| Formula | Symmetry | Method | Result |
|---|---|---|---|
| C2 La1 O6 Tl1 | C2/c | r²SCAN+rVV10 | volume of the conventional unit cell (40 atoms) 584.0 Å³ |
| Ba1 Cu2 Ge1 | Pmmn | r2SCAN | volume of the conventional unit cell (8 atoms) 174.2 Å³; volume per atom 21.78 Å³ |
| La2 Ni2 Sn1 | P2/m | PBEsol | volume of the conventional unit cell 109.7 Å³; number of atoms in the cell 5 |
| As1 Ga4 In2 N1 P4 | P1 | LC-ωPBE | volume of the conventional unit cell 235.7 Å³; number of atoms in the cell 12 |
| Au5NiSb | P4/mmm | vdW-DF3-opt1 | volume of the conventional unit cell (7 atoms) 129.1 Å³; volume per atom 18.45 Å³ |
| Co3 Fe5 | I4/mmm | MEAM (force field) | volume of the conventional unit cell (Z = 2) 186.5 Å³ |
| Au2 In1 Y2 | P4/mbm | r2SCAN | volume of the conventional unit cell (Z = 2) 234.4 Å³ |
| TiV2NbSi4 | Pmm2 | WC | volume of the conventional unit cell (Z = 1) 113.0 Å³ |
| La1 Mg6 Zn4 | P-6m2 | r2SCAN | volume of the conventional unit cell 225.4 Å³; number of atoms in the cell 11; volume per atom 20.49 Å³ |
| YCuAu4 | R3m | r2SCAN | volume of the conventional unit cell (hexagonal axes) 328.5 Å³; number of atoms in the cell 18 |
| Co1 Ni1 Ru2 Si4 Sr4 | C2 | MACE-MPA-0 (machine-learned potential) | volume of the conventional unit cell 572.4 Å³; number of atoms in the cell 24 |
| Bi4 Ca1 K2 Rb2 Sr3 | Fmm2 | optB88-vdW | volume of the conventional unit cell 2222 Å³; number of formula units Z 4 |
| B2 TiRu | Pm-3m | optB88-vdW | volume of the conventional unit cell (Z = 1) 29.08 Å³ |
| Ag1 Bi2 Rb1 S4 | C2 | AM05 | volume of the conventional unit cell (Z = 2) 470.6 Å³; volume per atom 29.41 Å³ |
| B2 Ba2 Cl1 Ho1 O6 | P2_1/m | r2SCAN | volume of the conventional unit cell 381.1 Å³; number of atoms in the cell 24 |
| CaRh2 | Fd-3m | OFR2 | volume of the conventional unit cell (24 atoms) 416.0 Å³; volume per atom 17.33 Å³ |